{"compound": "LiK2Rb2F5", "space_group": "C2/m", "method": "DFT-r2SCAN", "unit-cell volume [Å³]": 364.2, "number of formula units Z": 2, "volume per atom [Å³]": 18.21}
{"compound": "SrCdSSe", "space_group": "R3m", "method": "DFT-r2SCAN", "volume of the unit cell (hexagonal axes) [Å³]": 301.8, "number of formula units Z": 3}
{"compound": "Ag3CuCl8", "space_group": "R-3m", "method": "PET-MAD-S 1.6 (machine-learned potential)", "unit-cell volume (hexagonal axes) [Å³]": 764.1, "number of formula units Z": 3, "volume per atom [Å³]": 21.22}
{"compound": "α-sodium metavanadate", "method": "LAK", "cell volume [Å³]": 546.8, "number of formula units Z": 8, "volume per atom [Å³]": 13.67}